PET-MAD-S 1.6 (machine-learned potential) predicts that Hf3Ti4C3N4 (space group I4mm, #107) has a c44 of 139.9 GPa and a ν_VRH of 0.218.